Calculated properties

r2SCAN+U run on NaCrSnF6 (space group P-31c) finished: formation enthalpy = -2.82 eV atom⁻¹
DFT-r2SCAN run on LaIn (space group Pmma) finished: unscreened free-carrier plasma energy ħω_p = 2.27 eV, minimum unscreened plasma energy over polarizations = 2.18 eV, energy of the lowest plasmon mode = 11.45 eV, Q_LSP (−ε′/ε″) at 633 nm = 0.12, opaque-surface solar absorptance α_sol = 39 %, luminous transmittance T_lum for a 10 nm thin film = 21 %